Calculated properties

r2SCAN, against HSE06's band edges run on InGa2AlO6 (C2/c), Co interstitial (Co_i) finished: donor ionization energy = 0.07 eV, ionization energy of the deepest defect level, measured from the nearer band edge = 1.13 eV
r2SCAN with HSE06 band edges run on frankdicksonite (barium fluoride), Mn dopant on a Ba site (Mn_Ba) finished: E(0/−) - E_VBM = 7.61 eV, E_CBM - E(0/−) = 1.16 eV, E(−/2−) - E_VBM = 7.92 eV, E_CBM - E(−/2−) = 0.84 eV, E(2−/3−) - E_VBM = 8.72 eV, E_CBM - E(2−/3−) = 0.04 eV
r2SCAN+rVV10 shifted to the HSE06 gap run on LiTl2CuS2 (Ibam) finished: theoretical excess of the optical onset over the energy gap = 0.61 eV, absorption threshold for vertical transitions at α = 10 μm⁻¹ = 2.14 eV, linear absorption coefficient (direct transitions, 589 nm) = 8.7 per μm, ideal solar conversion efficiency of a 0.5 micron thick PV cell without phonon-assisted absorption = 16.3 %
PET-OMat-S (machine-learned potential) run on Ir2NiAg2 (R-3m) finished: lowest zone-centre optic mode frequency (negative when imaginary) = 47.28 1/cm
r2SCAN meta-GGA run on NbVAu (Fmm2) finished: 4d-projected local density of states at the Fermi level per eV per niobium atom = 0.63, 3d-projected local density of states at the Fermi level per eV per vanadium atom = 0.79, 5d-projected local density of states at the Fermi level per eV per gold atom = 0.12
r2SCAN meta-GGA run on Hf3MnFe2 (P4/mmm) finished: theoretical band gap including spin-orbit coupling = 0.00 eV
r2SCAN meta-GGA run on Ni4IrPt4 (I4/mmm) (remark: metallic, and in good metals electrons carry most of the heat) finished: bulk-to-shear modulus ratio = 2.55, speed of sound (longitudinal) = 4.72 km/s, vt = 2.40 km/s, average elastic wave velocity vm = 2.69 km/s, Debye temperature TD = 337 K, minimum lattice thermal conductivity κ_min = 0.94 W/m-K
r2SCAN meta-GGA run on vanadium aluminum carbide (R3m) finished: optical dielectric constant (real part, 633 nm) = 8.7, imaginary part of the dielectric constant at a wavelength of 633 nm = 18
r2SCAN + SOC run on Ag2BeSnSe4 (I-4), electrons (remark: The undoped crystal's own electrons and holes change the coefficient by 10 μV/K or more up to 10¹⁸ per cm³ at 900 K, and the second set's often at heavier doping and lower temperature too. Those values hang on the gap, and on giving electrons and holes the same relaxation time. r2SCAN usually makes a gap too narrow. HSE06 gives these bands a gap of 1.39 eV) finished: Seebeck coefficient at 900 K and a carrier concentration of 1e+18 cm⁻³ = -390 uV/K, Seebeck coefficient at 900 K and a carrier concentration of 1e+19 cm⁻³ = -222 uV/K, Seebeck coefficient at 900 K and a carrier concentration of 1e+20 cm⁻³ = -118 uV/K
r2SCAN meta-GGA run on KSrPuO4 (Cm) finished: magnitude of the spin contribution to the plutonium magnetic moment in the presence of SOC = 2.51 μ_B
r2SCAN meta-GGA run on europium fluorochloride (P4/nmm), T/K = 600 finished: lattice heat conductivity = 1.5 W/m-K, isotopically pure κph = 1.5 W/m-K, lattice thermal conductivity at a grain size of 100 nm = 1.2 W/m-K, lattice heat diffusivity = 0.70 mm²/s, heat capacity at constant volume (Cv) = 2.10 MJ/(m³ K), heat-capacity-weighted mean anharmonic linewidth relative to frequency (%) = 6.0
mBEEF run on La6Co2Ni (P-31m), (11-20) facet, d_slab = 10.3 Å finished: density of electronic states g(E) within roughly 0.2 eV on either side of the Fermi level = 0.957 states/eV per atom